| crystal | symmetry | case | method | remark | result |
|---|---|---|---|---|---|
| B-ditantalum pentoxide | - | Au_Ta defect | DD-RSH-CAM | - | emission width at 300 K (electron capture at charge -1) 0.77 eV |
| silicon diphosphate | #176 | Nb_Si defect | r2SCAN with HSE06 band edges | further charges may be stable | emission width at 300 K (electron capture at charge +1) 0.82 eV |